Simulation summary

| Crystal | Symmetry | Case | Theory | Remark | Result | expt. |
|---|---|---|---|---|---|---|
| scandium gallium fluoride Sc2GaF9 | No. 164 | uniaxial [0001] strain of -3.6%, laterally clamped | PBEsol | doubtful | reciprocal of the direction-averaged inverse hole effective mass 3.016 m_0 | - |
| Ag2Cr2SbS6 | C2/m | - | r²SCAN | without LO-TO splitting | top zone-centre optical mode 391 cm⁻¹ | - |
| MoSb14O24 | No. 1 | - | r²SCANh | - | net spin moment 0.00 Bohr magnetons per atom | - |
| C | No. 227 | substitutional phosphorus atom (P_C) | HSE06 | - | (+/0) charge transition level above the VBM 4.69 eV; (+/0) charge transition level below the CBM 0.62 eV | C (diamond, Fd-3m): defect level below the conduction band 0.58 eV (for P, donor), defect level below the conduction band 0.57 eV (for P, donor, low doping) |
| titanium thallium carbide Ti2TlC | No. 194 | - | r²SCAN | - | carbon electric field gradient (V_zz) 0.19 ×10²¹ V/m²; η_Q(C) 0.00 | - |
| Mg4Ir2InGe | P-6m2 | - | r²SCAN | - | computed E_g^SOC 0.00 eV | - |
| TiIn2Br2Cl4 | No. 12 | - | r²SCAN+U+rVV10 | - | formation energy relative to the convex hull 64 meV atom⁻¹; mass density 3.98 g cm⁻³ | - |
| Ru3Ir2PdNi6 | Pmm2 | - | PBEsol | - | mass density 13.02 g cm⁻³; average distance from each atom to its closest neighbor 2.540 Å; a-axis lattice constant 3.624 Å; b-axis length 3.684 Å; c 10.95 Å; average Ru-site bond length (12 nearest neighbors) 2.583 Å | - |
| FeCH3PO3·H2O | No. 4 | - | r²SCAN+rVV10 shifted to the HSE06 gap | - | refractive index at 589 nm nearly normal to the ab plane 1.56; n(589 nm) at 8° from the a axis 1.58; RI at 589 nm (along b) 1.59 | - |
| Al3AgNiPtZr3 | No. 190 | - | PBEsol | - | DOS within ~0.4 eV of E_F 0.572 states/eV per atom; energy difference ΔE with respect to the P-6 ordered configuration 6.621 meV atom⁻¹ | - |
| wurtzite BP | P63mc | (10-10) surface | r²SCAN | - | surface ionization potential 5.05 eV | - |
| NbTiCP | No. 187 | - | r²SCAN | - | imaginary part of the interband dielectric function at 0.5 eV 63; imaginary part of the interband dielectric function at 0.75 eV 47; imaginary part of the interband dielectric function at 1 eV 41; imaginary part of the interband dielectric function at 1.25 eV 33; imaginary part of the interband dielectric function at 1.5 eV 30; imaginary part of the interband dielectric function at 2 eV 22 | - |